First-principles data

## rhombohedral AgYCa2AsBr5 in R-3m
r²SCAN+rVV10 results
total magnetic moment per formula unit: 0.00 μB

## cubic Fe4ScY in F-43m
r²SCAN results
net moment per formula unit: 7.1 μB

## rhombohedral Ni4TlTi3O12 in R-3
r²SCAN results
remark: another spin order may be lower
net moment: 7.0 μB/formula unit

## tetragonal Co6NbAl in P4/mmm
LDA results
remark: another spin order may be lower
magnetic moment: 1.18 μB/formula unit

## monoclinic LiCoS4C4N4 in P2/m
r²SCAN+rVV10 results
net moment per formula unit: 0.00 μB

## ScInCrF6 in C2
TASK results
total magnetic moment: 4.00 μB per formula unit

## tetragonal Pt5Ni in I4/mmm
r²SCAN results
total spin moment per formula unit: 2.24 μB

## cubic ZnV in Pm-3m
PBE results
total magnetic moment: 0.00 μB per formula unit

## monoclinic MnTaSe5 in P2_1/m
HSE06 results
remark: not the ground state
total magnetic moment: 3.91 μB per formula unit

## monoclinic TiNiSiO5 in P2_1/m
r²SCAN+U results
remark: the magnetic order is undecided
magnetic moment per formula unit: 2.0 μB

## tetragonal V4TiGe3 in I4/mcm
r²SCAN results
total magnetic moment: 0.00 μB per formula unit

## rhombohedral PtCo3O6 in R3
r²SCAN+U results
total spin moment: 5.0 μB/formula unit